Simulation summary

Within r2SCAN, rutile TaO2 [P42/mnm] is found to have a modulus of elasticity in shear of 115 GPa and a Young modulus of 302 GPa. hexagonal Ti$_{6}$CoGe$_{2}$ [P$\bar{6}$2m, hexagonal] was studied in r2SCAN, where its elastic stiffness C11 equals 248 GPa, its elastic stiffness C12 equals 82.9 GPa, its elastic stiffness C13 equals 109 GPa, its elastic stiffness C33 equals 166 GPa and its elastic stiffness C44 equals 95.8 GPa. The (001) surface of Cu2ZnSiSeS3 [Cm] (ending in half a plane of Cu over 2 S and, on the other side, ending in half a plane of Cu over Se) was studied in r2SCAN, where its average surface energy equals 0.47 J m⁻² and its mean tensile surface stress τ (in-plane average) equals -0.2 N/m. Within HSE06+BSE, cubic Kr [Im$\bar{3}$m, cubic] is found to have a ground-state direct-exciton binding energy of 2.055 eV, an energy of the lowest optically active exciton of 6.587 eV and a real part of the complex refractive index at 589 nm with excitonic effects of 1.477. Experimentally, Kr (solid, Fm-3m) has an exciton binding energy of 1.53 eV (depends on the exciton model applied) and a refractive index of 1.367 (at 589 nm, 67 K).